r2SCAN+rVV10 predicts that KBiS2 [R-3m] has a unit cell volume (hexagonal axes, 12 atoms) of 321.7 Å³.
r²SCAN predicts that orthorhombic LiBaSnGe [Cmcm] has a unit-cell volume of 423.5 Å³, a number of formula units Z of 4 and a volume per atom of 26.47 Å³.
r²SCAN gives tetragonal TaNb₄C₄ [I4/m] a cell volume V (Z = 2) of 221.2 Å³ and a volume per atom of 12.29 Å³.
CHGNet 0.3.0 (machine-learned potential) predicts that Cd2SeTe [R3m] has a unit cell volume (hexagonal axes, 12 atoms) of 394.1 Å³.
r²SCAN predicts that CsAlSi [P63/mmc] has a cell volume V (6 atoms) of 196.4 Å³.
GGA-PBEsol gives orthorhombic Mg₂CuZnO₄ [Pmmm] a volume of the conventional unit cell of 75.12 Å³ and a number of atoms in the cell of 8.
BLYP gives hexagonal ZrIrSn [P-62c] a unit cell volume (18 atoms) of 367.2 Å³.
GGA-PBEsol gives K2O [R-3m] a volume of the unit cell (hexagonal axes, 18 atoms) of 463.8 Å³.
PET-OMAD-S (machine-learned potential) gives BC8 Si a conventional cell volume of 287.4 Å³ and a number of atoms in the cell of 16.
r²SCAN predicts that tetragonal Sr₅Ni₂O₄Cl₆ [I4/mmm] has a unit-cell volume of 726.9 Å³ and a number of atoms in the cell of 34.
OFR2 predicts that hexagonal K₂Cu₂SeTe [P-6m2] has a conventional cell volume of 153.3 Å³ and a number of formula units Z of 1.
GGA-PBEsol predicts that chalcopyrite CuInS₂ [I-42d] has a conventional cell volume (16 atoms) of 332.5 Å³.
rev-vdW-DF2 gives tetragonal PbBiO₂I [I4mm] a cell volume of 225.4 Å³, a number of atoms in the cell of 10 and a volume per atom of 22.54 Å³.
r2SCAN+U predicts that tetragonal MnSnO₄ [I4₁md] has a unit cell volume (24 atoms) of 256.8 Å³ and a volume per atom of 10.70 Å³.
PBE+D3(BJ) predicts that trigonal VMoS₂Te₂ [P3m1] has a unit cell volume (Z = 1) of 122.3 Å³.
MACE-MPA-0 (machine-learned potential) gives Li2CdSiO4 [Pmm2] a unit cell volume (Z = 1) of 77.09 Å³.